rhombohedral GeSi6C6Sn (R3m, #160)
functional: MACE-MPA-0 (machine-learned potential)
volume of the unit cell (hexagonal axes): 522.3 Å³
number of atoms in the cell: 42
volume per atom: 12.44 Å³

trigonal AlIn2P3 (P-3m1, #164)
functional: DFT-r2SCAN
volume of the unit cell (Z = 1): 115.0 Å³

In4S2TeSe3 (P1)
functional: DFT-r2SCAN
volume of the unit cell: 303.7 Å³
number of atoms in the cell: 10

orthorhombic Mg2SbPO6 (Cmcm, #63)
functional: DFT-r2SCAN
volume of the unit cell: 483.2 Å³
number of atoms in the cell: 40